DFT results

When P4_2/mnm MgF2(100) on a Fm-3m HfN(100) substrate is calculated with r2SCAN+rVV10 (remark: an idealized interface; this method failed its lab check), the inverse interfacial capacitance density in the optical limit is -0.1 m²/F and the excess equivalent oxide thickness Δteq at fixed ionic positions is 0.0 angstrom. We ran r2SCAN+rVV10 on Pbca HfO2(011) on an I4_1/amd Mo2N(101) substrate, which rearranged (remark: an idealized interface; this method failed its lab check) and found that its inverse interfacial capacitance density in the optical limit is -0.3 m²/F and its excess equivalent oxide thickness Δteq at fixed ionic positions is -0.1 angstrom.